Simulation summary

InRh2Pa in I4/mmm | DFT-r2SCAN | magnetic moment: 0.00 μB per formula unit
RuSr3O6 in P1 | DFT-r2SCAN | magnetic moment: 0.67 μB per formula unit
Mn4CaBaSb4 in Pm | DFT-PBEsol (remark: another spin order may be lower) | magnetic moment: 9.50 μB per formula unit